Simulation summary

Mg3ZnSe4 (P-43m)
functional: HSE06 hybrid DFT
volume of the conventional unit cell: 204.6 Å³
number of formula units Z: 1